Simulation summary

| formula | space group | method | result |
|---|---|---|---|
| Cs3GaF7 | P4/mbm | r2SCAN meta-GGA | distance between the nearest gallium and fluorine atoms 1.88 Å; distance between the nearest cesium and fluorine atoms 2.98 Å |
| PtTi4S8 | No. 12 | r2SCAN meta-GGA | mean interband ε″ (800–2500 nm) 23 |